With HSE06+SOC, we obtain for CB electrons in beta-lithium sulphate in P2₁/c a largest ratio of power factor to scattering time at 300 K of 3.3 ×10¹⁰ W/(m K² s), a largest ratio of power factor to scattering time at 600 K of 9.2 ×10¹⁰ W/(m K² s) and a largest ratio of power factor to scattering time at 900 K of 16 ×10¹⁰ W/(m K² s). Calculations on CB electrons in orthorhombic tin(II) selenide in Pnma with r2SCAN+SOC (remark: The undoped crystal's own electrons and holes change the coefficient by 10 μV/K or more up to 10¹⁸ per cm³ at 900 K, and the second set's often at heavier doping and lower temperature too. Those values hang on the gap, and on giving electrons and holes the same relaxation time. r2SCAN usually makes a gap too narrow. HSE06 gives these bands a gap of 1.01 eV) yield a peak thermoelectric power factor per relaxation time at 300 K for a thermopower magnitude of 100 μV/K or more of 12 ×10¹⁰ W/(m K² s). Calculations on CB electrons in La₃AsS₆ in Cmc2₁ with HSE06+SOC yield a largest ratio of power factor to scattering time at 300 K of 9.1 ×10¹⁰ W/(m K² s), a largest ratio of power factor to scattering time at 600 K of 14 ×10¹⁰ W/(m K² s) and a largest ratio of power factor to scattering time at 900 K of 15 ×10¹⁰ W/(m K² s). Calculations on CB electrons in K₄ZnAs₂ in R-3m with HSE06+SOC yield a largest ratio of power factor to scattering time at 300 K of 2.1 ×10¹⁰ W/(m K² s), a largest ratio of power factor to scattering time at 600 K of 5.7 ×10¹⁰ W/(m K² s) and a largest ratio of power factor to scattering time at 900 K of 10 ×10¹⁰ W/(m K² s). Calculations on holes in MgHg₂CdS₄ in I-42m with HSE06+SOC yield a largest ratio of power factor to scattering time at 300 K of 15 ×10¹⁰ W/(m K² s), a largest ratio of power factor to scattering time at 600 K of 46 ×10¹⁰ W/(m K² s) and a largest ratio of power factor to scattering time at 900 K of 74 ×10¹⁰ W/(m K² s). With HSE06+SOC, we obtain for CB electrons in Ba₃HfTi₂O₉ in P-3m1 a peak thermoelectric power factor per relaxation time at 300 K for a thermopower magnitude of 100 μV/K or more of 24 ×10¹⁰ W/(m K² s). Calculations on CB electrons in thortveitite-type zinc pyrovanadate with HSE06+SOC yield a largest ratio of power factor to scattering time at 300 K of 20 ×10¹⁰ W/(m K² s), a largest ratio of power factor to scattering time at 600 K of 35 ×10¹⁰ W/(m K² s) and a largest ratio of power factor to scattering time at 900 K of 41 ×10¹⁰ W/(m K² s). With HSE06+SOC, we obtain for electrons in Ba2OI2 in Ibam a largest ratio of power factor to scattering time at 300 K of 3.2 ×10¹⁰ W/(m K² s), a largest ratio of power factor to scattering time at 600 K of 8.7 ×10¹⁰ W/(m K² s) and a largest ratio of power factor to scattering time at 900 K of 16 ×10¹⁰ W/(m K² s). With r2SCAN+SOC, we obtain for holes in Sr₂CaS₃ in P-3m1 a largest ratio of power factor to scattering time at 300 K of 9.5 ×10¹⁰ W/(m K² s) and a largest ratio of power factor to scattering time at 900 K of 44 ×10¹⁰ W/(m K² s). Calculations on CB electrons in silver orthothioarsenite in R3c with r2SCAN+SOC yield a largest ratio of power factor to scattering time at 300 K of 17 ×10¹⁰ W/(m K² s), a largest ratio of power factor to scattering time at 600 K of 40 ×10¹⁰ W/(m K² s) and a largest ratio of power factor to scattering time at 900 K of 54 ×10¹⁰ W/(m K² s). With r2SCAN+SOC, we obtain for holes in Lu₄Zr₃O₁₂ in P-1 (remark: The holes are so heavy that they may hop rather than move in bands, which the calculation assumes) a largest ratio of power factor to scattering time at 300 K of 6.9 ×10¹⁰ W/(m K² s), a largest ratio of power factor to scattering time at 600 K of 8.3 ×10¹⁰ W/(m K² s) and a largest ratio of power factor to scattering time at 900 K of 8.7 ×10¹⁰ W/(m K² s). With HSE06+SOC, we obtain for electrons in BiS2 in P21 a peak thermoelectric power factor per relaxation time at 600 K for a thermopower magnitude of 100 μV/K or more of 15 ×10¹⁰ W/(m K² s).